r2SCAN with the gap of HSE06, with independent particles run on Ag2ZnSiTe4 (space group I-42m), gap: HSE06, wavelength: 248, period: 100, width: 30, height: 150 finished: n_film(248 nm) = 2.50, extinction coefficient k of the film at 248 nm = 2.12